DFT results

Compound; Symmetry; Case; Theory; Volume [Å³/atom]
Cu2CdSnSe2S2; Fmm2; -; r²SCAN; 22.8
Mo2CrMn3; R-3m; -0.5% biaxial strain in the (0001) plane; MACE-MPA-0 (machine-learned potential); 12.8